Simulation summary

| Compound | Symmetry | Theory | Result |
|---|---|---|---|
| triclinic C2H7O2N3 | P-1, No. 2 | r2SCAN+rVV10 | elastic stiffness constant C11 32.2 GPa; elastic stiffness constant C12 29.2 GPa; elastic stiffness constant C13 16.3 GPa; elastic stiffness constant C22 68.3 GPa; elastic stiffness constant C23 15.0 GPa; elastic stiffness constant C33 34.7 GPa |
| monoclinic Ca8Pt2Ag | Cm, No. 8 | r²SCAN | elastic stiffness constant C44 12.3 GPa; elastic stiffness constant C55 13.7 GPa; elastic stiffness constant C15 -4.3 GPa; elastic stiffness constant C25 -0.2 GPa; elastic stiffness constant C35 3.6 GPa |